First-principles data

HSE06 with spin–orbit coupling predicts that the InGaAs (In fraction 0.8125)–InGaAs (In fraction 0.3125) heterointerface, (001) orientation, at the in-plane lattice constant of AlAs0.5625Sb0.4375 has a conduction-band edge of In0.3125Ga0.6875As above that of In0.8125Ga0.1875As of 0.147 eV, a valence-band edge of In0.8125Ga0.1875As above that of In0.3125Ga0.6875As of 0.021 eV, a computed Eg(In0.8125Ga0.1875As) of 0.423 eV and a computed Eg(In0.3125Ga0.6875As) of 0.591 eV.
HSE06 with spin–orbit coupling predicts that the InAsP (P fraction 0.0625)–InAlAs (In fraction 0.375) heterointerface, (001) orientation, at the in-plane lattice constant of InP has a conduction-band edge of In0.375Al0.625As above that of InAs0.9375P0.0625 of 0.832 eV, a valence-band edge of InAs0.9375P0.0625 above that of In0.375Al0.625As of 0.391 eV, a computed Eg(InAs0.9375P0.0625) of 0.388 eV and a computed Eg(In0.375Al0.625As) of 1.61 eV.
a dielectric-dependent hybrid with spin–orbit coupling gives β-Al0.25In0.25Ga1.5O3/β-Ga2O3 on β-Al0.5Ga1.5O3(−201) a conduction-band edge of β-Ga2O3 above that of β-Al0.25In0.25Ga1.5O3 of -0.070 eV, a computed Eg(β-Al0.25In0.25Ga1.5O3) of 5.115 eV and a computed Eg(β-Ga2O3) of 5.163 eV.
HSE06 with spin–orbit coupling gives the AlAs–SiGe (Ge fraction 0.90625) heterointerface, (110) orientation, at the in-plane lattice constant of GaAs (remark: this method failed a lab check: barrier for electrons) a conduction-band edge of Si0.09375Ge0.90625 above that of AlAs of -0.007 eV.
HSE06 with spin–orbit coupling predicts that the GaSb–In0.625Al0.375As0.5625Sb0.4375 heterointerface, (001) orientation, at the in-plane lattice constant of GaSb has a conduction-band edge of In0.625Al0.375As0.5625Sb0.4375 above that of GaSb of -0.249 eV, a valence-band edge of GaSb above that of In0.625Al0.375As0.5625Sb0.4375 of 0.425 eV, a computed Eg(GaSb) of 0.589 eV and a computed Eg(In0.625Al0.375As0.5625Sb0.4375) of 0.764 eV.
HSE06 with spin–orbit coupling gives In0.375Ga0.625As0.125P0.875/Al0.8125Ga0.1875As0.5625P0.4375 on GaAs(001) a conduction-band edge of Al0.8125Ga0.1875As0.5625P0.4375 above that of In0.375Ga0.625As0.125P0.875 of -0.146 eV, a valence-band edge of In0.375Ga0.625As0.125P0.875 above that of Al0.8125Ga0.1875As0.5625P0.4375 of 0.214 eV, a computed Eg(In0.375Ga0.625As0.125P0.875) of 1.828 eV and a computed Eg(Al0.8125Ga0.1875As0.5625P0.4375) of 1.895 eV.
HSE06 with spin–orbit coupling gives the InGaAs (In fraction 0.8125)–InAlAs (In fraction 0.9375) heterointerface, (001) orientation, at the in-plane lattice constant of InP a conduction-band edge of In0.9375Al0.0625As above that of In0.8125Ga0.1875As of 0.041 eV, a valence-band edge of In0.8125Ga0.1875As above that of In0.9375Al0.0625As of 0.003 eV, a computed Eg(In0.8125Ga0.1875As) of 0.421 eV and a computed Eg(In0.9375Al0.0625As) of 0.465 eV.
HSE06 with spin–orbit coupling gives the InGaP (In fraction 0.1875)–In0.25Al0.0625Ga0.6875P heterointerface, (001) orientation, at the in-plane lattice constant of GaAs a conduction-band edge of In0.25Al0.0625Ga0.6875P above that of In0.1875Ga0.8125P of 0.037 eV, a valence-band edge of In0.1875Ga0.8125P above that of In0.25Al0.0625Ga0.6875P of 0.056 eV, a computed Eg(In0.1875Ga0.8125P) of 1.849 eV and a computed Eg(In0.25Al0.0625Ga0.6875P) of 1.942 eV.
HSE06 with spin–orbit coupling predicts that the AlGaP (Al fraction 0.8125)–GaAs heterointerface, (110) orientation, at the in-plane lattice constant of GaAs has a conduction-band edge of GaAs above that of Al0.8125Ga0.1875P of 0.088 eV, a valence-band edge of Al0.8125Ga0.1875P above that of GaAs of -0.799 eV, a computed Eg(Al0.8125Ga0.1875P) of 2.016 eV and a computed Eg(GaAs) of 1.304 eV.
HSE06 with spin–orbit coupling predicts that the InGaSb (In fraction 0.5)–InAlSb (In fraction 0.625) heterointerface, (001) orientation, at the in-plane lattice constant of In0.25Al0.75Sb has a conduction-band edge of In0.625Al0.375Sb above that of In0.5Ga0.5Sb of 0.420 eV, a valence-band edge of In0.5Ga0.5Sb above that of In0.625Al0.375Sb of 0.114 eV, a computed Eg(In0.5Ga0.5Sb) of 0.271 eV and a computed Eg(In0.625Al0.375Sb) of 0.805 eV.
HSE06 with spin–orbit coupling gives the In0.6875Al0.3125As0.3125P0.6875–Al0.3125Ga0.6875As0.875P0.125 heterointerface, (001) orientation, at the in-plane lattice constant of In0.625Al0.375P a conduction-band edge of Al0.3125Ga0.6875As0.875P0.125 above that of In0.6875Al0.3125As0.3125P0.6875 of 0.115 eV, a valence-band edge of In0.6875Al0.3125As0.3125P0.6875 above that of Al0.3125Ga0.6875As0.875P0.125 of -0.242 eV, a computed Eg(In0.6875Al0.3125As0.3125P0.6875) of 1.741 eV and a computed Eg(Al0.3125Ga0.6875As0.875P0.125) of 1.614 eV.
a dielectric-dependent hybrid with spin–orbit coupling predicts that the Ba0.5Sr0.5GeO3–LaScO3 heterointerface, (001) orientation, at the in-plane lattice constant of YScO3 (remark: this method failed a lab check: barrier for electrons) has a conduction-band edge of LaScO3 above that of Ba0.5Sr0.5GeO3 of 4.994 eV.
HSE06 with spin–orbit coupling predicts that GaSb/In0.3125Ga0.6875As0.375Sb0.625 on Al0.3125Ga0.6875Sb(001) has a conduction-band edge of In0.3125Ga0.6875As0.375Sb0.625 above that of GaSb of -0.416 eV and a computed Eg(GaSb) of 0.557 eV.
HSE06 with spin–orbit coupling predicts that the GaAs–In0.1875Ga0.8125As0.1875P0.8125 heterointerface, (001) orientation, at the in-plane lattice constant of GaAs has a conduction-band edge of In0.1875Ga0.8125As0.1875P0.8125 above that of GaAs of 0.274 eV, a valence-band edge of GaAs above that of In0.1875Ga0.8125As0.1875P0.8125 of 0.288 eV, a computed Eg(GaAs) of 1.304 eV and a computed Eg(In0.1875Ga0.8125As0.1875P0.8125) of 1.866 eV.
HSE06 with spin–orbit coupling predicts that In0.8125Ga0.1875P/In0.9375Al0.0625P on InP(001) has a conduction-band edge of In0.9375Al0.0625P above that of In0.8125Ga0.1875P of 0.026 eV, a valence-band edge of In0.8125Ga0.1875P above that of In0.9375Al0.0625P of 0.089 eV, a computed Eg(In0.8125Ga0.1875P) of 1.368 eV and a computed Eg(In0.9375Al0.0625P) of 1.483 eV.
HSE06 with spin–orbit coupling gives the SiGe (Ge fraction 0.96875)–GaAsSb (Sb fraction 0.25) heterointerface, (110) orientation, at the in-plane lattice constant of Ge (remark: this method failed a lab check: barrier for electrons) a conduction-band edge of GaAs0.75Sb0.25 above that of Si0.03125Ge0.96875 of 0.0572 eV.
HSE06 with spin–orbit coupling gives In0.875Ga0.125Sb/In0.875Al0.125Sb on InSb(110) (remark: a layer has next to no gap) a conduction-band edge of In0.875Al0.125Sb above that of In0.875Ga0.125Sb of 0.200 eV, a valence-band edge of In0.875Ga0.125Sb above that of In0.875Al0.125Sb of 0.065 eV, a computed Eg(In0.875Ga0.125Sb) of -0.050 eV and a computed Eg(In0.875Al0.125Sb) of 0.216 eV.
a dielectric-dependent hybrid with spin–orbit coupling predicts that the BaTiO3–SrHfO3 heterointerface, (001) orientation, at the in-plane lattice constant of KNbO3 (remark: this method failed a lab check: barrier for electrons) has a conduction-band edge of SrHfO3 above that of BaTiO3 of 2.38 eV.
HSE06 with spin–orbit coupling gives the MgS–Zn0.5625Mg0.4375S0.75Te0.25 heterointerface, (001) orientation, at the in-plane lattice constant of GaAs a conduction-band edge of Zn0.5625Mg0.4375S0.75Te0.25 above that of MgS of -0.268 eV, a valence-band edge of MgS above that of Zn0.5625Mg0.4375S0.75Te0.25 of -1.659 eV, a computed Eg(MgS) of 4.534 eV and a computed Eg(Zn0.5625Mg0.4375S0.75Te0.25) of 2.607 eV.
HSE06 with spin–orbit coupling gives GaAs/GaAs0.8125Sb0.1875 on GaAs(110) a conduction-band edge of GaAs0.8125Sb0.1875 above that of GaAs of 0.053 eV, a valence-band edge of GaAs above that of GaAs0.8125Sb0.1875 of -0.316 eV, a computed Eg(GaAs) of 1.304 eV and a computed Eg(GaAs0.8125Sb0.1875) of 1.042 eV.
HSE06 with spin–orbit coupling predicts that the InGaAs (In fraction 0.875)–In0.125Al0.25Ga0.625As0.0625P0.0625Sb0.875 heterointerface, (001) orientation, at the in-plane lattice constant of InP has a conduction-band edge of In0.125Al0.25Ga0.625As0.0625P0.0625Sb0.875 above that of In0.875Ga0.125As of 1.05 eV, a valence-band edge of In0.875Ga0.125As above that of In0.125Al0.25Ga0.625As0.0625P0.0625Sb0.875 of -0.542 eV, a computed Eg(In0.875Ga0.125As) of 0.369 eV and a computed Eg(In0.125Al0.25Ga0.625As0.0625P0.0625Sb0.875) of 0.878 eV.
a dielectric-dependent hybrid with spin–orbit coupling gives PbTiO3/La0.5Bi0.5AlO3 on NaTaO3(001) (remark: this method failed a lab check: barrier for electrons) a conduction-band edge of La0.5Bi0.5AlO3 above that of PbTiO3 of 1.29 eV.
HSE06 with spin–orbit coupling predicts that the AlP–AlAs heterointerface, (001) orientation, at the in-plane lattice constant of AlP has a conduction-band edge of AlAs above that of AlP of 0.125 eV, a valence-band edge of AlP above that of AlAs of -0.709 eV, a computed Eg(AlP) of 2.250 eV and a computed Eg(AlAs) of 1.666 eV.
HSE06 with spin–orbit coupling gives the AlAsSb (Sb fraction 0.8125)–InAs heterointerface, (001) orientation, at the in-plane lattice constant of InAs a conduction-band edge of InAs above that of AlAs0.1875Sb0.8125 of -1.29 eV, a valence-band edge of AlAs0.1875Sb0.8125 above that of InAs of 0.116 eV, a computed Eg(AlAs0.1875Sb0.8125) of 1.47 eV and a computed Eg(InAs) of 0.300 eV.
a dielectric-dependent hybrid with spin–orbit coupling gives the β-(Al0.75In0.25)2O3–β-(In0.125Ga0.875)2O3 heterointerface, (001) orientation, at the in-plane lattice constant of β-(In0.125Ga0.875)2O3 a conduction-band edge of β-(In0.125Ga0.875)2O3 above that of β-(Al0.75In0.25)2O3 of -0.929 eV, a computed Eg(β-(Al0.75In0.25)2O3) of 5.995 eV and a computed Eg(β-(In0.125Ga0.875)2O3) of 4.739 eV.
HSE06 with spin–orbit coupling gives In0.125Al0.0625Ga0.8125As0.125Sb0.875/In0.375Al0.625As0.1875Sb0.8125 on InP0.8125Sb0.1875(110) a conduction-band edge of In0.375Al0.625As0.1875Sb0.8125 above that of In0.125Al0.0625Ga0.8125As0.125Sb0.875 of 0.128 eV, a valence-band edge of In0.125Al0.0625Ga0.8125As0.125Sb0.875 above that of In0.375Al0.625As0.1875Sb0.8125 of 0.144 eV, a computed Eg(In0.125Al0.0625Ga0.8125As0.125Sb0.875) of 0.645 eV and a computed Eg(In0.375Al0.625As0.1875Sb0.8125) of 0.917 eV.
a dielectric-dependent hybrid with spin–orbit coupling gives the SrTi0.75Ge0.25O3–AgTaO3 heterointerface, (001) orientation, at the in-plane lattice constant of SrTi0.75Ge0.25O3 (remark: this method failed a lab check: barrier for electrons) a conduction-band edge of AgTaO3 above that of SrTi0.75Ge0.25O3 of 0.0330 eV.
HSE06 with spin–orbit coupling gives the ZnCdTe (Zn fraction 0.3125)–InSb heterointerface, (110) orientation, at the in-plane lattice constant of InSb (remark: this method failed a lab check: barrier for electrons) a conduction-band edge of InSb above that of Zn0.3125Cd0.6875Te of -0.469 eV.
HSE06 with spin–orbit coupling predicts that the In0.0625Ga0.9375As0.75P0.25–GaAsP (P fraction 0.0625) heterointerface, (001) orientation, at the in-plane lattice constant of GaAs has a conduction-band edge of GaAs0.9375P0.0625 above that of In0.0625Ga0.9375As0.75P0.25 of -0.017 eV, a valence-band edge of In0.0625Ga0.9375As0.75P0.25 above that of GaAs0.9375P0.0625 of -0.059 eV, a computed Eg(In0.0625Ga0.9375As0.75P0.25) of 1.430 eV and a computed Eg(GaAs0.9375P0.0625) of 1.354 eV.
HSE06 with spin–orbit coupling predicts that InAs/Al0.875Ga0.125Sb on Al0.875Ga0.125Sb(001) has a conduction-band edge of Al0.875Ga0.125Sb above that of InAs of 1.439 eV, a valence-band edge of InAs above that of Al0.875Ga0.125Sb of -0.157 eV, a computed Eg(InAs) of 0.187 eV and a computed Eg(Al0.875Ga0.125Sb) of 1.470 eV.
HSE06 with spin–orbit coupling gives the ZnSTe (Te fraction 0.875)–Hg0.5625Zn0.4375S0.6875Se0.3125 heterointerface, (110) orientation, at the in-plane lattice constant of InP a conduction-band edge of Hg0.5625Zn0.4375S0.6875Se0.3125 above that of ZnS0.125Te0.875 of -1.696 eV, a valence-band edge of ZnS0.125Te0.875 above that of Hg0.5625Zn0.4375S0.6875Se0.3125 of 0.782 eV, a computed Eg(ZnS0.125Te0.875) of 1.898 eV and a computed Eg(Hg0.5625Zn0.4375S0.6875Se0.3125) of 0.984 eV.
HSE06 with spin–orbit coupling predicts that the SiGe (Ge fraction 0.96875)–SiGe (Ge fraction 0.875) heterointerface, (110) orientation, at the in-plane lattice constant of Si0.75Ge0.25 has a conduction-band edge of Si0.125Ge0.875 above that of Si0.03125Ge0.96875 of -0.0198 eV, a valence-band edge of Si0.03125Ge0.96875 above that of Si0.125Ge0.875 of 0.0979 eV, a computed Eg(Si0.03125Ge0.96875) of 0.471 eV and a computed Eg(Si0.125Ge0.875) of 0.549 eV.